First-principles data

When orthorhombic ScZr<sub>2</sub>NiAu<sub>2</sub>Al<sub>3</sub> in Amm2 is calculated with r²SCAN, the unscreened intraband plasma energy is 2.79 eV, the lowest principal unscreened plasma frequency is 2.02 eV, the lowest plasmon frequency is 15.35 eV, the solar energy absorption of an opaque layer is 43 %, the luminous transmittance of a 10 nm thick film is 23 % and the hyperbolic bandwidth is 0.00 eV.

When tetragonal Ni<sub>12</sub>GeSb<sub>3</sub> in P4/mmm is calculated with r²SCAN, the unscreened intraband plasma energy is 3.25 eV, the lowest principal unscreened plasma frequency is 2.88 eV, the lowest plasmon frequency is 17.26 eV, the localised surface plasmon Q factor (−ε<sub>1</sub>/ε<sub>2</sub>) for 633 nm light is 0.53, the solar energy absorption of an opaque layer is 39 % and the luminous transmittance of a 10 nm thick film is 26 %.

When tetragonal Zr<sub>3</sub>Ru<sub>2</sub>Au in P4/mmm is calculated with r²SCAN, the unscreened intraband plasma energy is 4.40 eV, the lowest principal unscreened plasma frequency is 3.38 eV, the lowest plasmon frequency is 12.27 eV, the localised surface plasmon Q factor (−ε<sub>1</sub>/ε<sub>2</sub>) for 633 nm light is 0.01, the solar energy absorption of an opaque layer is 42 % and the luminous transmittance of a 10 nm thick film is 26 %.

When CuV2Se4 in Fd-3m is calculated with r²SCAN, the unscreened intraband plasma energy is 1.46 eV, the lowest plasmon frequency is 19.41 eV, the solar energy absorption of an opaque layer is 63 %, the luminous transmittance of a 10 nm thick film is 52 % and the average interband ε₂ between 800 and 2500 nm is 17.

When hexagonal URuAl in P-62m is calculated with r²SCAN, the unscreened intraband plasma energy is 2.49 eV, the lowest principal unscreened plasma frequency is 2.30 eV, the lowest plasmon frequency is 15.86 eV, the solar energy absorption of an opaque layer is 41 %, the luminous transmittance of a 10 nm thick film is 18 % and the hyperbolic bandwidth is 0.00 eV.

We ran r²SCAN on cubic CrMn<sub>2</sub>Zn in Fm-3m and found that its unscreened intraband plasma energy is 4.72 eV, its lowest plasmon frequency is 14.52 eV, its solar energy absorption of an opaque layer is 45 %, its luminous transmittance of a 10 nm thick film is 39 % and its average interband ε₂ between 800 and 2500 nm is 29.

We ran r²SCAN on TaMo2Cr in F-43m and found that its unscreened intraband plasma energy is 6.40 eV, its lowest plasmon frequency is 11.16 eV, its solar energy absorption of an opaque layer is 35 %, its luminous transmittance of a 10 nm thick film is 14 % and its average interband ε₂ between 800 and 2500 nm is 42.

We ran r²SCAN on monoclinic Ag<sub>2</sub>Ga<sub>2</sub>Sn in C2/m and found that its unscreened intraband plasma energy is 7.36 eV, its lowest principal unscreened plasma frequency is 6.31 eV, its lowest plasmon frequency is 11.41 eV, its localised surface plasmon Q factor (−ε<sub>1</sub>/ε<sub>2</sub>) for 633 nm light is 0.58, its solar energy absorption of an opaque layer is 25 % and its luminous transmittance of a 10 nm thick film is 13 %.

We ran r²SCAN on orthorhombic Sr<sub>2</sub>Au<sub>3</sub>As in Fmmm and found that its unscreened intraband plasma energy is 3.14 eV, its lowest principal unscreened plasma frequency is 0.93 eV, its lowest plasmon frequency is 9.36 eV, its localised surface plasmon Q factor (−ε<sub>1</sub>/ε<sub>2</sub>) for 633 nm light is 0.02, its solar energy absorption of an opaque layer is 51 % and its luminous transmittance of a 10 nm thick film is 37 %.

We ran r²SCAN on BaPt2In2 in P4/nmm and found that its unscreened intraband plasma energy is 4.44 eV, its lowest principal unscreened plasma frequency is 2.90 eV, its lowest plasmon frequency is 10.69 eV, its localised surface plasmon Q factor (−ε<sub>1</sub>/ε<sub>2</sub>) for 633 nm light is 0.72, its solar energy absorption of an opaque layer is 37 % and its luminous transmittance of a 10 nm thick film is 38 %.

When hexagonal CaRh<sub>3</sub>GaSi in P-6m2 is calculated with r²SCAN, the unscreened intraband plasma energy is 5.57 eV, the lowest principal unscreened plasma frequency is 2.97 eV, the lowest plasmon frequency is 16.98 eV, the localised surface plasmon Q factor (−ε<sub>1</sub>/ε<sub>2</sub>) for 633 nm light is 0.40, the solar energy absorption of an opaque layer is 36 % and the luminous transmittance of a 10 nm thick film is 30 %.

We ran r²SCAN on orthorhombic LaRu<sub>2</sub>IrB<sub>2</sub> in Cmmm and found that its unscreened intraband plasma energy is 4.45 eV, its lowest principal unscreened plasma frequency is 3.65 eV, its lowest plasmon frequency is 13.66 eV, its solar energy absorption of an opaque layer is 46 %, its luminous transmittance of a 10 nm thick film is 29 % and its hyperbolic bandwidth is 0.00 eV.